Calculated properties

According to DFT (PBEsol), tetragonal Th3Ti2N6 (space group #139) has a net magnetic moment μ of 0.00 μ_B/atom.
According to optB86b-vdW, orthorhombic Sn(NH2)I (space group #71) has a net magnetic moment μ of 0.00 μ_B/atom.
At the r2SCAN meta-GGA level, KNa3Pt2As4 (space group Amm2) shows a net magnetic moment μ of 0.00 μ_B/atom.
According to HSE06 hybrid DFT, tetragonal CoF3 (space group #140) has a net magnetic moment μ of 0.00 μ_B/atom.
According to optB86b-vdW, Ti3N3IF2 (space group Pmmm) has a net magnetic moment μ of 0.00 μ_B/atom.
At the DFT (PBEsol) level, MgP (space group Fm-3m) shows a net magnetic moment μ of 0.00 μ_B/atom.
According to r2SCAN meta-GGA, hexagonal CaBe3O4 (space group #190) has a net magnetic moment μ of 0.00 μ_B/atom.
According to r2SCAN+U, Bi2CoAlO6 (space group R3) has a net magnetic moment μ of 0.00 μ_B/atom.